First-principles data

Calculations on Cu3SiO4 (I-42m) with spin-polarised G₀W₀@r²SCAN (with r²SCAN+U's spin-orbit coupling added) yield a splitting between majority- and minority-spin CBMs in r²SCAN-based G0W0 with spin-orbit interaction of 0.00 eV and a spin-orbit-corrected offset of the lowest empty d level above EC in single-shot GW starting from r2SCAN of 0.00 eV.